DFT results

HgPbSn<sub>2</sub>Te<sub>4</sub> [No. 10] was studied in hybrid DFT (HSE06), where its cell volume per atom equals 31.6 Å3/atom.
Within DFT (r2SCAN), Ni<sub>4</sub>Cu [No. 87] is found to have a shear modulus G of 93.8 GPa, an E-modulus of 245 GPa, a ν of 0.30, a crystallographic density D<sub>x</sub> of 9.28 g/cm3, a hydrostatic bulk modulus of 207 GPa and a Ranganathan–Ostoja-Starzewski anisotropy index of 0.97.